{"formula": "Bi6 O15 P2 Zn1", "sg": "C2, monoclinic", "case": "zinc-site vacancy (V_Zn), in the growth that favours it most", "xc": "r2SCAN with HSE06 band edges", "formation energy with Fermi level in mid gap [eV]": 1.11}